Simulation summary

At the DFT-r2SCAN level, monoclinic LuHOSe (space group P2_1/m, #11) shows a unit-cell volume of 127.2 Å³ and a number of atoms in the cell of 8.
According to DFT-r2SCAN, monoclinic Mg4Sc3S8 (space group C2/m, #12) has a volume of the conventional unit cell of 561.9 Å³ and a number of atoms in the cell of 30.
According to PBE+D3(BJ), trigonal TaNbN2Br2 (space group P3m1, #156) has a cell volume (12 atoms) of 206.1 Å³.
At the DFT-r2SCAN level, tetragonal Ga4SnSb2S (space group I-42m, #121) shows a unit-cell volume (Z = 2) of 430.4 Å³.